{"formula": "amorphous C57Si28O10H5 at 2.458 g/cm³", "xc": "r²SCAN+rVV10", "remark": "a learned potential made the glass; this method failed its lab check; its conductivities tend to be low", "thermal conductivity at 100 K from Allen-Feldman theory [W/(m·K)]": 0.408, "thermal conductivity at 150 K from Allen-Feldman theory [W/(m·K)]": 0.633, "thermal conductivity at 200 K from Allen-Feldman theory [W/(m·K)]": 0.800, "thermal conductivity at 250 K from Allen-Feldman theory [W/(m·K)]": 0.920, "thermal conductivity at 400 K from Allen-Feldman theory [W/(m·K)]": 1.12, "thermal conductivity at 500 K from Allen-Feldman theory [W/(m·K)]": 1.19}